{"compound": "MoPt14Cu", "space_group": "P4/mmm, no. 123", "method": "DFT (r2SCAN)", "electric field gradient asymmetry η at the molybdenum nucleus": 0.00, "V_zz(Cu) [×10²¹ V/m²]": 0.76, "electric field gradient asymmetry η at the copper nucleus": 0.00}
{"compound": "MoPd4Pt5", "space_group": "P4/mmm, no. 123", "method": "DFT (r2SCAN)", "electric field gradient asymmetry η at the molybdenum nucleus": 0.00}
{"compound": "HfPt3Zn2", "space_group": "P-3m1, no. 164", "method": "DFT (r2SCAN)", "electric field gradient asymmetry η at the hafnium nucleus": 0.00}
{"compound": "Ag6IrCl12", "space_group": "R-3, no. 148", "method": "r2SCAN+rVV10", "electric field gradient asymmetry η at the silver nucleus": 0.69}
{"compound": "LaSc2Ag2", "space_group": "P4/mbm, no. 127", "method": "DFT (r2SCAN)", "electric field gradient asymmetry η at the scandium nucleus": 0.98, "magnitude of e²qQ/h at the Sc site [MHz]": 13.9, "highest ν_NQR(Sc) [MHz]": 2.68, "V_zz(Ag) [×10²¹ V/m²]": -8.65, "electric field gradient asymmetry η at the silver nucleus": 0.03}
{"compound": "Hf6PtBi2", "space_group": "P-62m, no. 189", "method": "DFT (r2SCAN)", "electric field gradient asymmetry η at the bismuth nucleus": 0.00}
{"compound": "CuSb2S4", "space_group": "Fd-3m, no. 227", "method": "DFT (r2SCAN)", "electric field gradient asymmetry η at the sulfur nucleus": 0.00, "magnitude of e²qQ/h at the S site [MHz]": 7.94, "highest ν_NQR(S) [MHz]": 3.97}
{"compound": "Ta2IrAu", "space_group": "P4/mmm, no. 123", "method": "DFT (r2SCAN)", "electric field gradient asymmetry η at the tantalum nucleus": 0.00}
{"compound": "Mg2MnTi3S8", "space_group": "R-3m, no. 166", "method": "DFT (r2SCAN)", "electric field gradient asymmetry η at the titanium nucleus": 0.78, "magnitude of e²qQ/h at the Ti site [MHz]": 10.6, "highest ν_NQR(Ti) [MHz]": 2.13}
{"compound": "NbCrPt2", "space_group": "P4/mmm, no. 123", "method": "DFT (r2SCAN)", "electric field gradient asymmetry η at the niobium nucleus": 0.00, "V_zz(Cr) [×10²¹ V/m²]": 0.97, "electric field gradient asymmetry η at the chromium nucleus": 0.00}
{"compound": "SrMo4O12", "space_group": "Im-3m", "method": "r2SCAN+U", "electric field gradient asymmetry η at the oxygen nucleus": 0.34, "magnitude of e²qQ/h at the O site [MHz]": 1.72, "highest ν_NQR(O) [MHz]": 0.505}
{"compound": "Eu4N2HBr", "space_group": "R-3m, no. 166", "method": "DFT (r2SCAN)", "electric field gradient asymmetry η at the bromine nucleus": 0.00, "magnitude of e²qQ/h at the Br site [MHz]": 76.5, "highest ν_NQR(Br) [MHz]": 38.2}
{"compound": "Hf2TiPt9", "space_group": "P4/mmm, no. 123", "method": "DFT (r2SCAN)", "electric field gradient asymmetry η at the hafnium nucleus": 0.00, "V_zz(Ti) [×10²¹ V/m²]": 0.25, "electric field gradient asymmetry η at the titanium nucleus": 0.00}
{"compound": "LaRhAuSi2", "space_group": "I-4m2", "method": "DFT (r2SCAN)", "electric field gradient asymmetry η at the silicon nucleus": 0.75}
{"compound": "ScMgRh2", "space_group": "P4/mmm, no. 123", "method": "DFT (r2SCAN)", "electric field gradient asymmetry η at the rhodium nucleus": 0.00}
{"compound": "NiIr4", "space_group": "R-3m, no. 166", "method": "DFT (r2SCAN)", "electric field gradient asymmetry η at the nickel nucleus": 0.00}